Calculated properties

According to r2SCAN+rVV10, monoclinic BaSrSiSe4 [No. 11] has a bulk modulus of 32 GPa. At the r²SCAN level, NiRhCuIn [F-43m] shows a bulk modulus of 174 GPa. At the PET-OMat-S (machine-learned potential) level, rhombohedral vanadium boride VB3 [No. 166] shows a bulk modulus of 237 GPa. At the GGA-PBEsol level, trigonal PtCuAl3 intermetallic [No. 156] shows a bulk modulus of 135 GPa. According to r2SCAN+U, orthorhombic rubidium niobium oxide Rb3NbO4 [No. 62] (no spin) has a bulk modulus of 28 GPa. At the GGA-PBEsol level, normal spinel magnesium gallate shows a bulk modulus of 176 GPa. Experimentally, MgGa2O4 (Fd-3m) has a bulk modulus of 192 GPa (spinel, derived from measured elastic constants). At the r²SCAN level, HfTi2Ni4Sb4 [I-42m] shows a bulk modulus of 124 GPa. According to r²SCAN, monoclinic hafnium titanium carbide HfTi5C3 [No. 12] has a bulk modulus of 190 GPa.